DFT results

With PBEsol, we obtain for Ba2As2O7 (Imma) a hole mass (harmonic mean over directions) of 1.365 m_e, a shear modulus (Hill average) of 75.90 GPa, a Young's modulus (Hill average) of 192.5 GPa, a Poisson's ratio (Hill average) of 0.268 and a longitudinal speed of sound in a polycrystal of 6.215 km/s.
Calculations on Zr2TiB6 (Pbam) with r2SCAN yield a shear modulus of 222 GPa and a Young's modulus of 507 GPa.
Calculations on the CeO2(111)/Bi2Te3(0001) interface with r²SCAN+rVV10 yield a work of separation of 0.30 J/m², a shortest distance across of 3.09 Å and an interface dipole of -0.01 eV.
Calculations on Pb3C2Ge (Imm2) with PBEsol yield a volume of 22.3 Å³/atom.
Calculations on FeCo2Ni (Cmme) with r²SCAN + spin-orbit coupling yield an orbital moments (spins along c, Ni) of 0.041 μB.
Calculations on Hf4Ru5Sn (P4/mmm) with r2SCAN yield a mean Bader basin volume (Hf) of 12.7 Å³, a mean Bader basin volume (Ru) of 20.1 Å³ and a mean Bader basin volume (Sn) of 16.0 Å³.
With r2SCAN, we obtain for Ba4CaSb3O12 (Im-3m) a formation energy of -2.46 eV/atom.
Calculations on Y3Au4Si4 (Immm) with r2SCAN yield an absorption of a small sphere in water (400 to 700 nm) of 12 μm²/μm³ and an absorption of a small sphere in water (700 to 1350 nm) of 4.8 μm²/μm³.